Simulation summary

With DFT-r2SCAN, we obtain for FeCo2 in I4/mmm a unit cell volume of 67.50 Å³ and a number of atoms in the cell of 6.

Calculations on Pd3PtZn in C2/c with DFT-r2SCAN yield a cell volume V of 293.6 Å³ and a number of formula units Z of 4.